First-principles data

cubic Pt5Pa in F-43m | r2SCAN | frequency-pressure slope of the highest phonon mode: 2.5 cm-1/GPa | Gruneisen parameter of the highest phonon mode: 2.18 | lowest mode gamma of vibrations at 50 cm-1 or higher: 2.18 | bulk modulus: 238 GPa
BaSr in Pmmn | PET-OMAD-S (machine-learned potential) | atomic volume: 55 Å3/atom
monoclinic MoW in P21/m | r2SCAN | σ_abs/V for a small spherical nanoparticle in water at λ = 400–700 nm: 9.6 μm²/μm³ | σ_abs/V for a small spherical nanoparticle in water at λ = 700–1350 nm: 5.0 μm²/μm³
cubic AlYLaAg in F-43m | LDA (VWN) | calculated VBM–CBM gap: 0.0 eV
rhombohedral Cu3CoNi4O8 in R-3m | PBEsol+DMFT | largest long-lived d-shell local moment in the paramagnetic state: 1.634 μ_B | maximum equal-time d-shell moment: 1.762 μ_B
hexagonal ZnNi6Zr in P-6m2 | HISS | net magnetization: 0.4 Bohr magnetons per atom
half-Heusler FeNbSb | vdW-DF2 | G_iso: 63.5 GPa | polycrystalline Young's modulus E: 165 GPa | orientation-averaged Poisson's ratio: 0.294 | elastic constant C11: 248 GPa | elastic constant C12: 76.2 GPa | elastic constant C13: 76.2 GPa
trigonal Ga2Ni3Mn in P-3m1 | HSE06 (remark: doubtful) | min. optical phonon freq. at Γ (imag. as negative): -38.35 1/cm
orthorhombic AlAg2SrS4 in I222 | r2SCAN | EFG tensor eigenvalue V_zz for Al: 0.41 ×10²¹ V/m² | η of the EFG at Al: 0.63 | magnitude of the Al quadrupole coupling constant: 1.45 MHz | position of the highest-frequency peak in the aluminum NQR spectrum: 0.407 MHz | EFG tensor eigenvalue V_zz for S: -8.26 ×10²¹ V/m² | η of the EFG at S: 0.94
orthorhombic TiAl2O5 in Cmc21 | r2SCAN | calculated minimum direct band gap: 3.81 eV
cubic PuKFr2Br6 in Fm-3m | r2SCAN+rVV10 shifted to the HSE06 gap | n(0): 1.65 | electronic contribution to the dielectric constant: 2.72 | refractive index at 589 nm: 1.67 | Abbe no.: 47 | direct absorption edge (α = 1 μm⁻¹): 3.89 eV | calculated absorption edge offset above E_g: 0.35 eV
orthorhombic FrCm2Cl8 in Cmmm | r2SCAN+rVV10 | Cm 6d orbital occupancy per atom: 1.7 | Cm 5f orbital occupancy per atom: 7.1 | centre of gravity of the filled curium 5f states with respect to the Fermi energy: -1.97 eV | number of 3p electrons per chlorine atom in filled states: 5.4 | centroid of the occupied Cl 3p PDOS (E_F = 0): -2.25 eV